Simulation summary

| Formula | Symmetry | Method | Electron effective mass [m_e] |
|---|---|---|---|
| RbNa₂CuS₂ | I4/mmm | v2-sregTM | 0.39 |
| K₃PbIrO₆ | R3̄c | DFT-r2SCAN | 11.00 |